Compound & Symmetry & Method & Result \\
\hline
PbHgS$_{2}$ & R$\bar{3}$m & SevenNet-l3i5 (machine-learned potential) & conventional cell volume (hexagonal axes) 291.7 Å³; number of atoms in the cell 12 \\
bcc Fe & Im$\bar{3}$m & revTPSS & conventional cell volume 21.90 Å³; number of atoms in the cell 2 \\
Hf$_{4}$C$_{3}$ & R$\bar{3}$m & r2SCAN+rVV10 & volume of the unit cell (hexagonal axes) 296.3 Å³; number of atoms in the cell 21; volume per atom 14.11 Å³ \\
La2NiO4 & I4/mmm & DFT-PBEsol & unit cell volume (14 atoms) 180.5 Å³ \\
Al$_{3}$BP$_{4}$ & Amm2 & revTPSS & cell volume V (Z = 2) 292.2 Å³ \\
ordered Mg$_{0.25}$Cd$_{0.75}$Te & P3m1 & B3PW91 & unit cell volume (8 atoms) 281.3 Å³; volume per atom 35.16 Å³ \\
BiAlSnO$_{6}$ & P4$_{2}$nm & r2SCAN+rVV10 & unit-cell volume (Z = 2) 205.0 Å³ \\
Li$_{2}$PbO$_{3}$ & C2/c & DFT-r2SCAN & unit cell volume (Z = 4) 256.3 Å³; volume per atom 10.68 Å³ \\
CsErTe2 & P63/mmc & r2SCAN+rVV10 & cell volume V (8 atoms) 305.1 Å³ \\
Sb$_{2}$O$_{3}$ & P2$_{1}$2$_{1}$2$_{1}$ & DFT-r2SCAN & unit cell volume 694.0 Å³; number of atoms in the cell 40 \\
Cs$_{2}$Ca$_{2}$PAs & P4mm & AM05 & unit-cell volume 211.8 Å³; number of formula units Z 1 \\
Sc3Ni & Cmcm & DFT-r2SCAN & unit-cell volume (Z = 4) 333.4 Å³; volume per atom 20.84 Å³ \\